Ca$_{4}$Zn$_{3}$F$_{14}$ (P$\bar{6}$2m) by r²SCAN => conventional cell volume 249.9 Å³, number of formula units Z 1
MgV$_{2}$O$_{2}$F$_{8}$ (C2/m) by HSE06+D3 => unit cell volume 371.9 Å³, number of formula units Z 2, volume per atom 14.31 Å³
CsCd$_{2}$BO$_{3}$BrCl (R3) by MACE-MPA-0 (machine-learned potential) => cell volume (hexagonal axes) 780.5 Å³, number of formula units Z 3
bulk Janus 3R-MoSSe by GFN1-xTB (tight binding) (remark: doubtful: it relaxed to a cell whose proportions differ from the given one's by over 8%) => unit-cell volume (hexagonal axes) 167.7 Å³, number of formula units Z 3